First-principles data

r²SCAN+rVV10 with HSE06 band edges predicts that P63/mmc Mg(0001) on P63cm YInO3(11-20) (remark: this method failed a lab check: a barrier's change between two metals on one substrate) has a Schottky barrier height for electrons of -0.0429 eV and a Schottky barrier height for holes of 3.62 eV.
r²SCAN+rVV10 with HSE06 band edges predicts that Pd(111)/CaGa₄O₇(100) (remark: this method failed a lab check: a barrier's change between two metals on one substrate) has a Schottky barrier height for electrons of 2.03 eV and a Schottky barrier height for holes of 2.45 eV.
r²SCAN+rVV10 with HSE06 band edges gives CrB(021)/rhombohedral Ga₂O₃(0001) (remark: this method failed a lab check: a barrier's change between two metals on one substrate) a Schottky barrier height for electrons of 0.829 eV and a Schottky barrier height for holes of 3.81 eV.
r²SCAN+rVV10 with HSE06 band edges gives Fe(100)/SrS₂(112) (remark: this method failed a lab check: a barrier's change between two metals on one substrate) a Schottky barrier height for electrons of 0.89 eV and a Schottky barrier height for holes of 1.49 eV.
HSE06 hybrid DFT predicts that TiN(001)/Si(001) interface with Sn substituted for Si (at a coverage of 1.35 × 10¹⁴ atoms cm⁻²) (remark: an idealized interface; the same calculation in r2SCAN failed its lab check) has an electron SBH of 0.67 eV and a Schottky barrier height to p-type material, φBp of 0.48 eV.
r²SCAN with HSE06 band edges predicts that WIr3 on AlGaAs2(110) (remark: this method failed its lab check) has a Schottky barrier height for electrons of 0.72 eV and a Schottky barrier height for holes of 1.02 eV.
r²SCAN+rVV10 with HSE06 band edges gives monolayer WSi2N4 on PtTe2 (remark: this method failed a lab check: a barrier's change between two contacts, against spectra) a Schottky barrier height for electrons of 1.38 eV and a Schottky barrier height for holes of 1.32 eV.
r²SCAN with HSE06 band edges gives ScGa2 on InP(110) (remark: this method failed its lab check) a Schottky barrier height for electrons of 0.13 eV and a Schottky barrier height for holes of 1.21 eV.